Crystal; Symmetry; System; Theory; Remark; Result
titanium aluminum oxide (Ti2AlO); P6_3/mmc, #194; dilute Sn solute; r2SCAN; it replaces Al; "solution energy at the solubility limit 0.15 eV; volume change 4.8 Å³ per solute atom"
filled β-Mn-type Mo3Pd2N; -; dilute V solute; r2SCAN; it replaces Mo; "solution energy at the solubility limit 0.95 eV; volume change -2.0 Å³ per solute atom"
Ni2Si (dinickel silicide); Pnma, #62; dilute Pt solute; r2SCAN; it replaces Ni; "solution energy at the solubility limit 0.46 eV; volume change 6.3 Å³ per solute atom"
CsCl-type RuSi; Pm-3m; dilute Ni solute; r2SCAN; it replaces Si; "solution energy at the solubility limit -0.25 eV; volume change -1.3 Å³ per solute atom; impurity moment μ_imp 0.9 Bohr magnetons"
Cu2MnAl Heusler alloy; Fm-3m, #225; dilute Se solute; r2SCAN; it replaces Cu; "solution energy at the solubility limit 2.89 eV; volume change 10.7 Å³ per solute atom"
YSi2 (yttrium disilicide); P6/mmm, #191; dilute Au solute; r2SCAN; it replaces Si; "solution energy at the solubility limit -0.64 eV; volume change 3.7 Å³ per solute atom; strongest impurity–vacancy binding energy (vacancy on a neighbouring site) -0.74 eV"
hP12-WB2; P63/mmc; dilute Al solute; r2SCAN; it replaces W; "solution energy at the solubility limit 0.99 eV; volume change -0.8 Å³ per solute atom"
fct iron platinum; -; dilute Zr solute; r2SCAN; it replaces Fe; "solution energy at the solubility limit 0.96 eV; volume change 8.3 Å³ per solute atom; impurity moment μ_imp -0.2 Bohr magnetons"
intermetallic TiW7; P4/mmm, #123; dilute Hf solute; r2SCAN; it replaces Ti; "solution energy at the solubility limit 0.72 eV; volume change 4.2 Å³ per solute atom"
ScMnSi2; Pbam; dilute P solute; r2SCAN; it replaces Si; "solution energy at the solubility limit 0.64 eV; volume change -2.5 Å³ per solute atom"
dysprosium iron carbide (DyFeC2); Amm2, #38; dilute Cu solute; r2SCAN; it replaces Fe; "solution energy at the solubility limit 0.50 eV; volume change 0.6 Å³ per solute atom"
D022 titanium trialuminide; -; dilute W solute; r2SCAN; it replaces Ti; "solution energy at the solubility limit -0.24 eV; volume change -4.8 Å³ per solute atom"
CrB-type YGe; -; dilute P solute; r2SCAN; it replaces Ge; "solution energy at the solubility limit 1.12 eV; volume change -2.8 Å³ per solute atom"
inverse perovskite Sc3InN; -; dilute Si solute; r2SCAN; it replaces In; "solution energy at the solubility limit 0.42 eV; volume change -7.8 Å³ per solute atom"
intermetallic FeNi3; I4/mmm, #139; dilute Al solute; r2SCAN; it replaces Fe; "solution energy at the solubility limit 0.82 eV; volume change 0.8 Å³ per solute atom"
niobium nickel phosphide (NbNiP); Pnma, #62; dilute Mn solute; r2SCAN; it replaces Nb; "solution energy at the solubility limit 0.30 eV; volume change -1.8 Å³ per solute atom; impurity moment μ_imp 3.6 Bohr magnetons"
intermetallic CaMnBi2; P4/nmm, #129; dilute Sn solute; r²SCAN+rVV10; it replaces Bi; "solution energy at the solubility limit 0.29 eV; volume change -3.4 Å³ per solute atom"
luberoite (Pt5Se4); -; dilute Y solute; r2SCAN; it replaces Pt; "solution energy at the solubility limit 1.81 eV; volume change 13.9 Å³ per solute atom"
NbO (niobium monoxide); Pm-3m, #221; dilute Co solute; r2SCAN; it replaces Nb; "solution energy at the solubility limit 1.54 eV; volume change -3.5 Å³ per solute atom; impurity moment μ_imp 1.9 Bohr magnetons"
Dy5Ge3C; P6_3/mcm, #193; dilute B substituting for C (BC); r2SCAN; Another defect let the crystal relax to a form that is 6 meV per atom lower, so the crystal may be unstable, though in a metal so small a gain may come from the sampling of k-points; "solution energy at the solubility limit 0.94 eV; volume change 4.8 Å³ per solute atom"
yttrium carbide (Y4C5); Pbam, #55; dilute Al solute; r2SCAN; it replaces C; "solution energy at the solubility limit 2.61 eV; volume change 13.9 Å³ per solute atom"
cubic titanium carbide; -; dilute Si solute; r2SCAN; it replaces Ti; "solution energy at the solubility limit 3.09 eV; volume change -3.2 Å³ per solute atom"
CrB4 (chromium tetraboride); Pnnm, #58; dilute Te solute; r2SCAN; it replaces B; "solution energy at the solubility limit 7.62 eV; volume change 15.6 Å³ per solute atom"
intermetallic Cu3Sn; P6_3/mmc, #194; dilute Ru solute; r2SCAN; it replaces Cu; "solution energy at the solubility limit 0.91 eV; volume change 1.9 Å³ per solute atom"
thorium ruthenium silicide (ThRu2Si2); I4/mmm, #139; dilute B substituting for Si (BSi); r2SCAN; -; "solution energy at the solubility limit 0.61 eV; volume change -5.0 Å³ per solute atom"